With PET-MAD-S 1.6 (machine-learned potential), we obtain for S5 Se1 Zn6 [Pmm2] a volume of the conventional unit cell (12 atoms) of 241.0 Å³.
With MACE-MPA-0 (machine-learned potential), we obtain for Ti$_{5}$Al$_{2}$C$_{3}$ MAX phase a unit-cell volume (hexagonal axes) of 394.9 Å³ and a number of formula units Z of 3.
Calculations on Li3LaAs2 [P-3m1] with r2SCAN+rVV10 yield a unit-cell volume (Z = 1) of 114.4 Å³.
Calculations on sodium thallium niobium oxide (Na$_{2}$TlNbO$_{4}$) [I-42m] with r²SCAN yield a cell volume of 264.1 Å³ and a number of atoms in the cell of 16.